{"compound": "HPO2F2", "space_group": "Cmc21", "method": "rev-vdW-DF2", "net moment per formula unit [μB]": 0.00}
{"compound": "Bi₂TiFeO₆", "space_group": "Amm2", "method": "r2SCAN meta-GGA", "remark": "another spin order may be lower", "net moment per formula unit [μB]": 4.0}
{"compound": "Zr₃AuO", "space_group": "P4/mmm", "method": "r2SCAN meta-GGA", "net moment per formula unit [μB]": 0.00}
{"compound": "Y₂BiTe", "space_group": "P6₃/mmc", "method": "r2SCAN+rVV10", "net moment per formula unit [μB]": 0.00}
{"compound": "Na₃BiCr₂O₆", "space_group": "C2/m", "method": "r2SCAN meta-GGA", "remark": "another spin order may be lower", "net moment per formula unit [μB]": 6.0}
{"compound": "RhPt6Ge", "space_group": "I-42m", "method": "r2SCAN meta-GGA", "net moment per formula unit [μB]": 0.00}
{"compound": "ScBeB", "space_group": "P6₃/mmc", "method": "r2SCAN+rVV10", "net moment per formula unit [μB]": 0.00}
{"compound": "TiFePb", "space_group": "P6₃/mmc", "method": "r2SCAN meta-GGA", "remark": "not the ground state; doubtful", "net moment per formula unit [μB]": 1.67}